DFT results

| Compound | Symmetry | Case | Method | Remark | Result | lab value |
|---|---|---|---|---|---|---|
| FeTcTi₂ | Fm-3m | - | r²SCAN | - | largest site-resolved magnetic moment 1.39 μ_B; volume magnetization μ0M 0.10 T; magnitude of the spin polarisation P at the Fermi energy 40 %; magnetic energy difference ΔE = E_other − EFM (lowest-energy other order) 54 meV per magnetic atom | - |
| CuPt | P-6m2 | - | r²SCAN | - | shear modulus G 77.1 GPa; E 207 GPa; negative ratio of transverse to axial strain 0.34; mass density 15.7 g cm⁻³; bulk modulus under hydrostatic loading 216 GPa; universal anisotropy factor AU 0.68 | CuPt (rhombohedral mineral, R-3m): density 15.63 g/cm³ (calculated from X-ray cell) |
| 2H-SnS2 | P-3m1 | O on S's site | r2SCAN+rVV10 with HSE06 band edges | - | (1+/0) thermodynamic transition level above the valence band edge 0.05 eV; (1+/0) thermodynamic transition level below the conduction band edge 2.27 eV | - |
| CaF₆Ti | R-3 | - | r²SCAN | without LO-TO splitting | highest optical phonon frequency at Γ 645 cm⁻¹ | - |
| Sr2Zn4Ga | P21/m | - | r²SCAN | - | abs. cross section per particle volume (small sphere in water, 400–700 nm) 19 μm²/μm³; abs. cross section per particle volume (small sphere in water, 700–1350 nm) 4.9 μm²/μm³ | - |
| Lu3CdN | Pm-3m | - | r²SCAN | - | average Lu Bader charge 1.45 e; average Cd Bader charge -2.31 e; average N Bader charge -2.05 e | - |
| Li₂NpO₆Rh | P2₁/c | - | r²SCAN | - | spin polarization of the density of states at the Fermi level -100 % | - |
| CsF₈H₂Ru | C2/m | 99Ru Mössbauer parameters | r²SCAN | - | isomer shift at Ru nuclei with respect to a metallic Ru absorber 0.08 mm/s; ruthenium nuclear quadrupole coupling e²Qq 0.28 mm/s; EFG tensor eigenvalue Vzz for Ru 3.65 ×10²¹ V/m²; Ru quadrupolar asymmetry parameter ηQ 0.33 | - |
| ordered FrBr₀.₅Cl₃.₅ | I4/mmm | - | r2SCAN+rVV10 | - | energy above the convex hull 40 meV/atom; mass density 3.99 g cm⁻³; formation energy E_f calculated with spin–orbit coupling (SOC) -1.053 eV per atom | - |
| AuZr on amorphous Al2O3 | - | - | r2SCAN with HSE06 band edges | a learned potential made the glass; doubtful | hole injection barrier 4.54 eV | - |
| Li₂O₂ | C2/m | - | r²SCAN | - | elastic stiffness constant C46 4.2 GPa | - |
| Ga₂O₇Si₂ | P2₁/c | holes | r2SCAN+SOC | The holes are so heavy that they may hop rather than move in bands, which the calculation assumes | Seebeck coefficient at 900 K and a carrier concentration of 1e+18 cm⁻³ 881 uV/K; Seebeck coefficient at 900 K and a carrier concentration of 1e+19 cm⁻³ 683 uV/K; Seebeck coefficient at 900 K and a carrier concentration of 1e+20 cm⁻³ 484 uV/K; Seebeck coefficient at 900 K and a carrier concentration of 1e+21 cm⁻³ 285 uV/K | - |
| InScSe₃ | Cmc2₁ | - | HSE06+SOC | - | intrinsic S at 600 K -232 uV/K; intrinsic S at 900 K -231 uV/K | - |
| pyrite-type PtSb₂(111) slab | Pa-3 | top layer 3 Sb, then Sb | r²SCAN | - | scalar surface stress ½ Tr f (positive if tensile) 1.5 N/m | - |
| AgInSb | Fmmm | - | SG4 | - | DOS near EF (about ±0.2 eV) 0.419 states/eV per atom | - |
| Pt₆Sc₅Sn | Immm | - | r²SCAN | - | g(EF) 0.47 per eV per atom | - |